r2SCAN predicts that Hg₂(HF₂)F₄ in C2/m, #12 has an energy above the ground-state hull of 61 meV per atom, an atomization energy per atom of 2.36 eV/atom, a DOS at the Fermi level of 0.26 per eV per atom, a bare Sommerfeld coefficient of 5.58 mJ/(mol K²), a theoretical density of 5.82 g/cm³ and a ΔEf with SOC of -1.410 eV/atom.